DFT results

With r2SCAN, we obtain for Ba₂Cu₃FO₆Y (Pmmm) a cell volume V of 177.5 Å³ and a number of atoms in the cell of 13.
Calculations on fluorite-type Al₂Pt with AM05 yield a cell volume V of 204.9 Å³, a number of formula units Z of 4 and a volume per atom of 17.07 Å³.
Calculations on Mo₂S₇SeW₂ (Cm) with GFN1-xTB (tight binding) yield a cell volume V of 420.6 Å³ and a number of formula units Z of 2.
With r²SCAN+rVV10, we obtain for Ca₂N₂Zn (I4/mmm) a cell volume V (10 atoms) of 157.8 Å³.
Calculations on Al₃Nb₁₂Pd (Pmmm) with r2SCAN yield a cell volume V (16 atoms) of 278.1 Å³.
With r²SCAN+rVV10, we obtain for La₂O₂Te (I4/mmm) a cell volume V of 221.2 Å³ and a number of atoms in the cell of 10.
Calculations on CoO₇Ti₃ (P1̄) with r2SCAN yield a cell volume V (Z = 2) of 229.0 Å³.
Calculations on HfCoZn (P21/m) with r2SCAN yield a cell volume V of 88.53 Å³, a number of atoms in the cell of 6 and a volume per atom of 14.76 Å³.
With r2SCAN, we obtain for cubic SrRuO3 (Pm-3m) (remark: doubtful) a cell volume V of 61.12 Å³ and a number of atoms in the cell of 5.
Calculations on SrZn2MgGa (I4mm) with PBEsol yield a cell volume V (Z = 2) of 216.7 Å³ and a volume per atom of 21.67 Å³.
Calculations on CaS₃Sn₂ (P3̄m1) with r2SCAN yield a cell volume V (6 atoms) of 146.6 Å³ and a volume per atom of 24.44 Å³.
With PBEsol, we obtain for UAl3 (Pm-3m) a cell volume V (Z = 1) of 75.32 Å³.
Calculations on Al₄Co₂IrRh (P4/mmm) with BEEF-vdW yield a cell volume V of 204.8 Å³ and a number of atoms in the cell of 16.
Calculations on TaCr2 (Fd-3m) with HSE06 yield a cell volume V (24 atoms) of 323.2 Å³.
With r2SCAN, we obtain for Ga₅La₃O₁₄Sn (P321) a cell volume V (23 atoms) of 307.7 Å³ and a volume per atom of 13.38 Å³.
With PBEsol, we obtain for AgAl₂LiPd₄ (R3̄m) a cell volume V (hexagonal axes, Z = 3) of 337.3 Å³.
Calculations on AlGeTi₆ (P6̄m2) with r2SCAN yield a cell volume V of 129.8 Å³ and a number of atoms in the cell of 8.
Calculations on TlSe-type STl with PBEsol yield a cell volume V (Z = 8) of 404.6 Å³.
With PBEsol, we obtain for Ta₄V₅ (I4/mmm) a cell volume V (18 atoms) of 272.0 Å³.
With r2SCAN, we obtain for CaLa2Ru (P4/mmm) a cell volume V (4 atoms) of 129.9 Å³.
With PBE, we obtain for GaAl3O6 (Pm) a cell volume V of 97.03 Å³ and a number of formula units Z of 1.
With HSE06, we obtain for Cu₂GeSe₃TeZn (Cm) a cell volume V (16 atoms) of 374.3 Å³.
With PET-OMAD-S (machine-learned potential), we obtain for CSnTi₃ (Pm3̄m) a cell volume V of 73.79 Å³, a number of atoms in the cell of 5 and a volume per atom of 14.76 Å³.
Calculations on GaSe (P2/m) with r²SCAN+rVV10 yield a cell volume V (8 atoms) of 205.0 Å³.